First-principles data

Measurements on ZnS (phase not stated) find a density of 4.1 g/cm³ (Ag-activated, small amount).
Q: What does PBEsol give for ZnS [P6$_3$/mmc]?
A: The density is 4.214 g/cm3, the average distance from each atom to its closest neighbor is 2.280 angstrom, the unit-cell parameter a is 3.949 angstrom, the lattice constant c is 5.685 angstrom and the average distance from the S site to its 3 nearest neighbors is 2.280 angstrom.

Task: estimate the r²SCAN result for Li3BP2O8 [P-1].
Answer: K$_0$ 71 GPa

Task: estimate the WC result for MgCdAgInS$_4$ [Cm] (+5.4% [001]/[010] shear strain).
Answer: strain-induced change in total energy 3.368 meV atom⁻¹ and shearing stress (τ) 0.837 GPa

Task: estimate the r²SCAN result for NbRu$_3$ [I4/mmm].
Answer: reflectance at 589 nm 67.38 %, refractive index at a wavelength of 589 nm 3.676, extinction coefficient at 589 nm 4.818, refractive index at a wavelength of 193 nm 0.977 and extinction coefficient at 193 nm 2.710